First-principles data

LiBS2 (lithium metathioborate) (I-42d, #122) | DFT-PBEsol | elastic-constant Debye temperature TD: 543.6 K
Ag2TlRbCl5 (P4/mmm, #123) | r2SCAN+rVV10 | Fermi-level density of states g(EF) in the presence of SOC: 0.21 per eV per atom
NbBa3KO6 (R-3c, #167), absolute temperature 300 K | DFT-r2SCAN | frequency at which the normalised accumulated lattice thermal conductivity for 100 nm crystallites reaches 50%: 55 cm^-1 | frequency at which the normalised accumulated lattice thermal conductivity for 100 nm crystallites reaches 90%: 229 cm^-1
PtNiCa2P2 (Pmc21, #26) | DFT-r2SCAN | Pugh's ratio B/G: 1.86 | longitudinal speed of sound: 5.38 km/s | shear sound velocity: 3.01 km/s | vm: 3.35 km/s | Debye temperature (ΘD): 376 K | minimum lattice thermal conductivity: 0.90 W/m-K